Q: What does r²SCAN+SOC give for Ag1 O2 Pd1 (C2/m)?
A: The spin splitting ΔE_VB is 0.00 meV, the α (VB spin splitting) is 0.00 eV Å, the conduction-band spin splitting is 0.00 meV and the spin-splitting coefficient α for conduction electrons is 0.00 eV Å.

Task: estimate the r²SCAN+SOC result for C3HAg2N3O3 (C2/c).
Answer: spin splitting ΔE_VB 0.00 meV, α (VB spin splitting) 0.00 eV Å, conduction-band spin splitting 0.00 meV and spin-splitting coefficient α for conduction electrons 0.00 eV Å